First-principles data

Crystal  Symmetry  Functional  Remark  Result
HfTiSi4  Amm2  PET-OMAD-S (machine-learned potential)  -  unit cell volume (12 atoms) 178.9 Å³
Pd5SnGe2  I4/mcm  GGA-PBEsol  -  unit cell volume 494.4 Å³; number of formula units Z 4
spinel ZnGa2O4  Fd-3m  MACE-MPA-0 (machine-learned potential)  -  unit cell volume (56 atoms) 605.6 Å³; volume per atom 10.81 Å³
Pb4Sn2Sb2O13  Imm2  SevenNet-l3i5 (machine-learned potential)  -  unit cell volume 619.7 Å³; number of formula units Z 2
rhombohedral KIO3  R3m  HSE06+D3  -  unit cell volume (hexagonal axes, 15 atoms) 254.7 Å³; volume per atom 16.98 Å³
SrYZn4  P6/mmm  r²SCAN  -  unit cell volume 134.2 Å³; number of atoms in the cell 6
ZrPdP  P-62m  r²SCAN  -  unit cell volume (9 atoms) 144.4 Å³
CsThRe4P4  P4/mmm  GGA-PBE  -  unit cell volume (Z = 1) 209.4 Å³; volume per atom 20.94 Å³
PbAs2O6  P-31m  r²SCAN  -  unit cell volume (Z = 1) 114.6 Å³
MnZrBr6  P-31c  r2SCAN+U+rVV10  -  unit cell volume 479.7 Å³; number of formula units Z 2
SrCa5Sn3  P3m1  r²SCAN  -  unit cell volume (Z = 1) 332.6 Å³
TiTaCo2Al2Ni2  Cm  EAM (force field)  doubtful: it relaxed to a cell whose proportions differ from the given one's by over 8%  unit cell volume 445.2 Å³; number of formula units Z 4
MgZnO2  Pna2_1  GGA-PBEsol  -  unit cell volume (16 atoms) 189.7 Å³
Al3VO6  C2/c  r2SCAN+U  -  unit cell volume (40 atoms) 392.0 Å³
Co2AsO6  P-31m  r²SCAN  -  unit cell volume 76.94 Å³; number of formula units Z 1
SrAgFeO3  P2/m  GGA-PBEsol  -  unit cell volume 173.7 Å³; number of atoms in the cell 12